DFT results

Cs2SnPbI6 (space group P4/m, #83) by PBEsol => unit-cell volume 462.7 Å³, number of formula units Z 1
Ag3La2GaO6 (space group C2/m) by HSE06 => unit-cell volume (Z = 2) 399.6 Å³
PtAu5 (space group P-62m, #189) by r2SCAN => unit-cell volume (6 atoms) 103.1 Å³, volume per atom 17.19 Å³
Rb2InBiIBr5 (space group P1) by PET-OMat-S (machine-learned potential) => unit-cell volume 434.4 Å³, number of atoms in the cell 10, volume per atom 43.44 Å³
B5P3As2 (space group R3m, #160) by GFN1-xTB (tight binding) => unit-cell volume (hexagonal axes, 30 atoms) 372.0 Å³
ZnIn (space group C2/m, #12) by PBEsol => unit-cell volume 80.36 Å³, number of formula units Z 2
CsGe (space group Cmcm, #63) by PBE => unit-cell volume 333.7 Å³, number of atoms in the cell 8
yttrium gallium garnet (space group Ia-3d, #230) by r2SCAN => unit-cell volume (Z = 8) 1853 Å³, volume per atom 11.58 Å³